- α-titanium: PET-MAD-S 1.6 (machine-learned potential) volume of the unit cell (2 atoms) 34.89 Å³